Calculated properties

Q: What does GGA-PBEsol give for Pd3Bi2Se2 (R-3m, rhombohedral)?
A: The volume of the conventional unit cell (hexagonal axes) is 438.0 Å³, the number of atoms in the cell is 21 and the volume per atom is 20.86 Å³.

Q: What does revPBE give for NbMoCN (P3m1, trigonal)?
A: The volume of the conventional unit cell is 43.48 Å³, the number of formula units Z is 1 and the volume per atom is 10.87 Å³.

Task: estimate the r²SCAN result for rock salt KH.
Answer: volume of the conventional unit cell (8 atoms) 181.1 Å³

Task: estimate the MACE-MPA-0 (machine-learned potential) result for K3SbO4 (I-43m, cubic).
Answer: volume of the conventional unit cell (16 atoms) 327.3 Å³

Task: estimate the r²SCAN result for ScFe5 (F-43m, cubic).
Answer: volume of the conventional unit cell 319.2 Å³ and number of atoms in the cell 24

Task: estimate the r²SCAN result for Pt2AuIn2 (Immm).
Answer: volume of the conventional unit cell (10 atoms) 187.7 Å³ and volume per atom 18.77 Å³

Q: What does SevenNet-0 (machine-learned potential) give for In3Se3S (R-3m)?
A: The volume of the conventional unit cell (hexagonal axes, 42 atoms) is 1166 Å³.

Q: What does SG4 give for CdHg2ZnTe4 (I-4, tetragonal)?
A: The volume of the conventional unit cell is 522.0 Å³ and the number of formula units Z is 2.

Task: estimate the HSE result for In2GaAlN2P2 (Amm2, orthorhombic).
Answer: volume of the conventional unit cell 278.8 Å³, number of formula units Z 2 and volume per atom 17.43 Å³

Q: What does SevenNet-l3i5+D3(BJ) (machine-learned potential) give for KAlTe2 (P42/m, tetragonal)?
A: The volume of the conventional unit cell (Z = 2) is 364.3 Å³.

Task: estimate the PET-OMat-S (machine-learned potential) result for RuNiGe2 (P21).
Answer: volume of the conventional unit cell 110.1 Å³ and number of atoms in the cell 8

Q: What does r²SCAN give for Nb4B3C2 (Cmcm, orthorhombic)?
A: The volume of the conventional unit cell is 383.0 Å³ and the number of formula units Z is 4.

Task: estimate the GGA-PBE result for GdAlO3 (R-3c, rhombohedral).
Answer: volume of the conventional unit cell (hexagonal axes, Z = 6) 317.1 Å³ and volume per atom 10.57 Å³

Task: estimate the GGA-PBEsol result for CaSrSb (I4/mmm, tetragonal).
Answer: volume of the conventional unit cell 399.1 Å³, number of formula units Z 4 and volume per atom 33.26 Å³

Q: What does r²SCAN give for LaTa2O5N (P4/mmm)?
A: The volume of the conventional unit cell is 125.5 Å³ and the number of formula units Z is 1.

Q: What does vdW-DF-cx give for Rb2Sr8Te9 (R-3m)?
A: The volume of the conventional unit cell (hexagonal axes, Z = 3) is 2152 Å³.